Within PBEsol+D3, Cd3H4O5 (#164) is found to have a volume of the unit cell (12 atoms) of 119.3 Å³.
Within DFT-PBEsol, lithium hexafluoromanganate(IV) (Li2MnF6) (#136) is found to have a volume of the unit cell of 184.3 Å³, a number of formula units Z of 2 and a volume per atom of 10.24 Å³.
Within r2SCAN+U, yttrium orthoferrite (YFeO3) (#167) is found to have a volume of the unit cell (hexagonal axes) of 339.9 Å³, a number of formula units Z of 6 and a volume per atom of 11.33 Å³.
Within r2SCAN+D3(BJ), C18H16Se2 (#14) is found to have a volume of the unit cell of 739.2 Å³ and a number of atoms in the cell of 72.
Within MACE-MPA-0+D3(BJ) (machine-learned potential), gadolinium gallium aluminum oxide (GdGaAl2O6) (#146) is found to have a volume of the unit cell (hexagonal axes) of 304.3 Å³ and a number of atoms in the cell of 30.
Within MS0, Ag3Sb (Pmmn) is found to have a volume of the unit cell of 150.5 Å³ and a number of atoms in the cell of 8.
Within vdW-DF3-opt2, akimotoite (magnesium metasilicate) is found to have a volume of the unit cell (hexagonal axes, Z = 6) of 267.0 Å³.
Ba2InO3Cl (#129) was studied in DFT-r2SCAN, where its volume of the unit cell (14 atoms) equals 270.6 Å³.
Within DFT-PBEsol, KI (Fm-3m) is found to have a volume of the unit cell of 345.2 Å³, a number of formula units Z of 4 and a volume per atom of 43.15 Å³.
silver manganese fluoride (AgMn3F10) (#70) was studied in PBE+U, where its volume of the unit cell equals 1634 Å³, its number of formula units Z equals 8 and its volume per atom equals 14.59 Å³.
Within r2SCAN+U+rVV10, sodium vanadium bromide (Na6VBr8) (#225) is found to have a volume of the unit cell (60 atoms) of 1598 Å³.
PbGeAs2 (#122) was studied in HSE06+D3, where its volume of the unit cell (16 atoms) equals 390.7 Å³.